Calculated properties

According to r2SCAN meta-GGA, orthorhombic BiI₂Cl in Imm2 has a density of states effective mass of holes mdh of 5.00 m_0, a separation ΔE between the top valence band and the next lower band at the hole band edge of 0.33 eV and a minimum VB1–VB2 splitting over states near the VBM of 0.18 eV.